## klockmannite CuSe (P6₃/mmc)
r2SCAN meta-GGA results
formation energy: -0.18 eV/atom
expt.: formation enthalpy -39.5 kJ/mol, or -0.205 eV/atom (298 K)